First-principles data

r2SCAN gives Ca4ClF7 (Pm) a unit-cell volume of 183.6 Å³ and a number of formula units Z of 1.
r2SCAN gives NaLaHf2S6 (C2/m) a unit-cell volume (Z = 2) of 525.0 Å³ and a volume per atom of 26.25 Å³.
r2SCAN gives Hf2ZrNiPd3As4 (Pm) a unit-cell volume (Z = 1) of 191.8 Å³.
r2SCAN gives thortveitite-type YPS a unit-cell volume of 287.0 Å³, a number of atoms in the cell of 22 and a volume per atom of 13.04 Å³.
PET-MAD-S 1.6 (machine-learned potential) predicts that SnSi3 (C2) has a unit-cell volume of 340.0 Å³, a number of formula units Z of 4 and a volume per atom of 21.25 Å³.
r2SCAN predicts that RuCuAl (F-43m) has a unit-cell volume (12 atoms) of 179.3 Å³ and a volume per atom of 14.94 Å³.
PBE+U predicts that ordered K0.25Na0.75CoF3 (Pm) has a unit-cell volume (20 atoms) of 254.6 Å³.
LDA predicts that fcc indium metal has a unit-cell volume of 97.40 Å³ and a number of atoms in the cell of 4.
PBEsol gives zinc-blende beryllium monosulfide (F-43m) a unit-cell volume of 113.4 Å³, a number of formula units Z of 4 and a volume per atom of 14.18 Å³.
PET-MAD-S 1.6 (machine-learned potential) gives β1-PdZn a unit-cell volume of 27.89 Å³ and a number of atoms in the cell of 2.
r2SCAN gives Al2Ti3Si2O13 (P31m) a unit-cell volume of 219.8 Å³ and a number of formula units Z of 1.
r2SCAN+rVV10 predicts that CuGaGeP3 (C2) has a unit-cell volume (Z = 26) of 2919 Å³.
r2SCAN predicts that ScFeP (Pnma) has a unit-cell volume of 173.2 Å³ and a number of formula units Z of 4.
PBEsol gives BaInFeF6 (P3m1) a unit-cell volume (9 atoms) of 132.1 Å³ and a volume per atom of 14.67 Å³.
r2SCAN gives NaLuS2 (R-3m) a unit-cell volume (hexagonal axes) of 259.1 Å³ and a number of atoms in the cell of 12.
LDA gives Co3NiMn4 (Im-3m) a unit-cell volume of 173.0 Å³, a number of atoms in the cell of 16 and a volume per atom of 10.81 Å³.